{"formula": "NiAs2S4", "sg": "P-1", "xc": "r2SCAN+rVV10", "net moment per formula unit [μB]": 0.00}
{"formula": "BaNiO2", "sg": "Cmcm", "xc": "r2SCAN+U", "magnetic moment [μB per formula unit]": 0.00}
{"formula": "Cs4SnO4", "sg": "P-42_1c", "xc": "r2SCAN meta-GGA", "magnetic moment [μB per formula unit]": 0.00}
{"formula": "PuZn2", "sg": "Fd-3m", "xc": "PBEsol+SOC", "remark": "other calculations of this phase find no net moment", "magnetic moment [μB/formula unit]": 4.91}